compound  symmetry  method  formation energy per atom [eV per atom]  expt.
EuIr2GeAs  #107  DFT (r2SCAN)  -0.73  -
MnPdSn  F-43m  DFT (r2SCAN)  -0.36  -
SrHfS2  P63/mmc  r2SCAN+rVV10  -1.88  -
Na3DyCl6  #14  r2SCAN+rVV10  -2.37  -
Th3Co  #63  DFT-PBEsol  -0.21  -
ZrNBr (zirconium nitride bromide)  #123  r2SCAN+rVV10  -0.70  -
ordered Hf0.25Zr0.75Fe2  #160  DFT (r2SCAN)  -0.21  -
Li3FeO4  Pmn21  r2SCAN+U  -1.69  -
Mg4Mn5(AsO4)6  #14  DFT (r2SCAN)  -1.93  -
rock-salt indium mononitride  -  DFT (LDA)  -0.01  InN (P63mc): formation enthalpy = -17 kJ/mol, or -0.09 eV/atom
Eu2CuZnSn2  P3m1  r2SCAN+rVV10  -0.59  -
LuPaO4  #166  DFT (r2SCAN)  -3.97  -
Ir2CuAl  #156  DFT-PBEsol  -0.12  -
HfI2Cl2  #13  HSE06+D3  -1.51  -
NaSb  #63  r2SCAN+rVV10  -0.39  NaSb (monoclinic, P21/c): formation enthalpy = -15.8 kcal/mol (298 K)
EuMg2Bi2  P-3m1  DFT (r2SCAN)  -0.73  -